Calculated properties

WPt5Cu2 (space group I4/mmm)
functional: r²SCAN
EFG Vzz (W): -2.70 ×10²¹ V/m²
electric field gradient asymmetry η at the tungsten nucleus: 0.00
EFG Vzz (Cu): 0.04 ×10²¹ V/m²
electric field gradient asymmetry η at the copper nucleus: 0.00

Ba2CuPO (space group P21/m), temperature: 300 K
functional: r²SCAN
cubic anharmonic force as a percentage of the harmonic force at classical thermal displacements: 22
percent of heat-carrying phonon scattering due to four-phonon processes: 7
percent of lattice heat conduction due to interband phonon tunneling: 6